Calculated properties

PET-OMat-S+D3(BJ) (machine-learned potential) gives CuAgCdSiSe2Te2 [C2] a cell volume (Z = 2) of 419.8 Å³.

r2SCAN gives NbAuS2 [P-6m2, #187] a unit cell volume of 75.20 Å³ and a number of atoms in the cell of 4.

r2SCAN gives Zn6AuPt2 [Immm, #71] a unit-cell volume of 310.0 Å³ and a number of atoms in the cell of 18.

vdW-DF-cx predicts that LaCa2Na4N2 [P-3m1, #164] has a conventional cell volume (Z = 1) of 254.8 Å³.

r²SCAN+D3(BJ) predicts that Ga2ZnSiO6 [P-6m2, #187] has a cell volume (Z = 1) of 103.3 Å³.

PBEsol gives GaSb a volume of the unit cell of 228.2 Å³, a number of atoms in the cell of 8 and a volume per atom of 28.53 Å³.

r2SCAN predicts that Pd2V2C [R-3m, #166] has a volume of the unit cell (hexagonal axes) of 185.4 Å³, a number of formula units Z of 3 and a volume per atom of 12.36 Å³.

LDA gives Zn2Ba2AsSbF2 [P4mm, #99] a volume of the conventional unit cell (8 atoms) of 169.3 Å³.

r2SCAN gives AlAgTeSe [I2_12_12_1, #24] a unit cell volume (16 atoms) of 440.8 Å³ and a volume per atom of 27.55 Å³.

PBEsol predicts that La2CF2 [P-3m1] has a volume of the unit cell (5 atoms) of 88.46 Å³.

SOGGA predicts that Ti2Hf2Ge3 [C2/m, #12] has a cell volume V of 240.6 Å³, a number of formula units Z of 2 and a volume per atom of 17.18 Å³.

HSE06 predicts that Sn3Al7 [C2/m, #12] has a unit cell volume of 397.8 Å³ and a number of atoms in the cell of 20.

PBE predicts that B2 RuNb has a volume of the conventional unit cell of 31.89 Å³ and a number of formula units Z of 1.

rMS-RPBEl predicts that Ge4Te3Se [Pm-3m, #221] has a conventional cell volume of 199.8 Å³ and a number of formula units Z of 1.

r2SCAN gives Co2EuGe2 [I4/mmm, #139] a unit-cell volume of 164.7 Å³ and a number of formula units Z of 2.

r²SCAN+rVV10 predicts that Zn2SrN2 [P-3m1, #164] has a unit cell volume of 66.35 Å³, a number of formula units Z of 1 and a volume per atom of 13.27 Å³.

PBEsol predicts that Al2B4P3N3 [C2, #5] has a volume of the conventional unit cell of 249.4 Å³, a number of formula units Z of 2 and a volume per atom of 10.39 Å³.

MACE-MPA-0 (machine-learned potential) gives RuCo3Si8 [Pm-3m, #221] a unit-cell volume (Z = 1) of 161.4 Å³.

r2SCAN gives Pt5W [R32, #155] a unit cell volume (hexagonal axes) of 274.4 Å³ and a number of formula units Z of 3.

EAM (force field) predicts that Ni5CuCo6 [Immm, #71] has a unit cell volume (Z = 2) of 266.3 Å³.

r2SCAN predicts that CsCl-type MgY has a cell volume of 55.40 Å³, a number of formula units Z of 1 and a volume per atom of 27.70 Å³.

r2SCAN gives CoFe [R-3m, #166] a unit cell volume (hexagonal axes, Z = 3) of 69.42 Å³.

r2SCAN gives Li2GeAs [P-3m1, #164] a volume of the unit cell (8 atoms) of 148.2 Å³.

PBEsol predicts that CaZn7O12 [Im-3] has a cell volume V (Z = 2) of 409.6 Å³.